formula & symmetry & measured & method & result \\
\hline
Ti2Ir3Sn2 & R3m & - & DFT (r2SCAN) & Curie temperature (Tc) 110 K; T_MFA 133 K; Curie-Weiss temperature θCW 124 K; spin-wave bandwidth 221 meV \\
V3Fr2O8 & P4bm & - & r²SCAN+U & Curie temperature (Tc) 0.79 K; T_MFA 1.4 K; Curie-Weiss temperature θCW 1.4 K; spin-wave bandwidth 1.5 meV; spin-wave exchange stiffness D 2.4 meV Å²; exchange stiffness parameter 0.00 pJ/m \\
V2NaO4 & C2/c & V2NaO4 (CaFe2O4 type, Pnma): Curie-Weiss temperature = 96 K (single crystal, Curie-Weiss fit above 180 K, field 5.87 T in ab plane, 23Na NMR Knight shift) & r²SCAN+U & Curie temperature (Tc) 78 K; T_MFA 707 K; Curie-Weiss temperature θCW 707 K; spin-wave bandwidth 488 meV \\
TlPbVBr6 & P312 & - & r²SCAN+U+rVV10 & Curie temperature (Tc) 4.7 K; T_MFA 9.8 K; Curie-Weiss temperature θCW 9.8 K; spin-wave bandwidth 3.8 meV \\